DFT results

Formula; Space group; Method; Reflectance at 450 nm [%]; Reflectance at 550 nm [%]; Reflectance at 633 nm [%]; Reflectance at 650 nm [%]
Ta3Ru2; P4/mmm, #123; r2SCAN; 53; 51; 52; 53
SrPtAuAl2; P4/nmm, #129; r2SCAN; 66; 70; 73; 74
Mn2NiCuN; P4/mmm, #123; r2SCAN; 47; 48; 43; 43
Ba3In4Al2; C2/m, #12; r2SCAN; 47; 35; 28; 31
Ce2Zn5Sn; Cmcm; r2SCAN; 47; 50; 54; 55
BaAu11Ga; C2/m, #12; r2SCAN; 48; 61; 69; 70
TiNi15Si4; P4/mmm, #123; r2SCAN; 60; 65; 68; 68
Sc6GeS5; C2/m, #12; r2SCAN; 33; 29; 20; 18
ScZrGe; I4/mmm; r2SCAN; 48; 51; 49; 49
BaNi6Ga4; P-6m2, #187; r2SCAN; 46; 56; 58; 59
YPt4Ga2Al; R-3m, #166; r2SCAN; 52; 65; 67; 67
Pt2Ge3; P63/mmc, #194; r2SCAN; 62; 59; 61; 61
Pt2AsTe; P-6m2, #187; r2SCAN; 67; 67; 67; 67
AgAu4Ge; Amm2, #38; r2SCAN; 62; 73; 75; 75
Nb6GeSb; Pm-3, #200; r2SCAN; 55; 55; 57; 57
Pd2Au; Immm, #71; r2SCAN; 58; 64; 67; 67
Mg3Rh3Bi; R-3m, #166; r2SCAN; 52; 61; 59; 58
Ca2Ir3Ge; R-3m, #166; r2SCAN; 60; 69; 68; 68
MgNbMn4; F-43m, #216; r2SCAN; 58; 61; 64; 64
NdFeSi; P4/nmm, #129; r2SCAN; 42; 42; 47; 48
AgGa2Al; P3m1, #156; r2SCAN; 82; 86; 87; 86
Sc2HfZr; Pmm2, #25; r2SCAN; 45; 53; 58; 59
UCo2; Fd-3m, #227; r2SCAN; 62; 61; 65; 66
HfMnCu4; F-43m, #216; r2SCAN; 50; 58; 61; 61